Calculated properties

Formula & Space group & System & Theory & Remark & Result & measured \\
\hline
Pb5Ti6O15(SeO3)2 & R-3m & - & r²SCAN & - & volume 13.0 Å³ per atom & - \\
W2RuRhB2 & Amm2 & - & r²SCAN & - & shear modulus 150 GPa; Young's modulus 388 GPa & - \\
Tl2Te3 & Cc & - & r2SCAN+rVV10 & without LO-TO splitting & highest zone-center phonon 151 cm⁻¹ & - \\
ordered Sn0.5Ge0.5S2 & P2/m & nanosheet, 1-layer slab & PBE+D3(BJ) & - & cleavage energy 0.33 J/m² & - \\
MoSSe & P-6m2 & - & DFT-LDA & - & hole mass (harmonic mean over directions) 0.774 m_e & - \\
Ba2N & R-3m & (0001) in-plane biaxial strain of +1% & optB88-vdW & - & density of states within about 0.2 eV of the Fermi level 0.580 states/eV per atom; mean Fermi velocity 2.962 10⁵ m/s; energy relative to the unstrained cell 1.294 meV/atom; mean in-plane stress, positive in tension 0.719 GPa & - \\
antifluorite Na2S & Fm-3m & at 6 GPa & GGA-PBE & - & calculated band gap 2.98 eV & - \\
Hf2TiSeS5 & R-3m & - & r²SCAN & - & formation energy -1.66 eV per atom & - \\
TlCaF3 & Pnma & - & r²SCAN & - & electronic permittivity by r2SCAN 2.81 & - \\
alpha-Sr3(PO4)2 & R-3m & - & r2SCAN+rVV10 & - & density 4.59 g/cm³; energy above competing phases -63 meV/atom; cohesive energy 5.97 eV/atom & density = 4.53 g/cm³ (trigonal) \\
LaBi2O3Cl3 & P21/m & - & r2SCAN+D4 & - & density 6.91 g/cm³ & - \\
GeC & R-3m & +1.2% uniaxial strain parallel to [0001] & PBE+D3 & - & electron effective mass 0.30 electron masses & - \\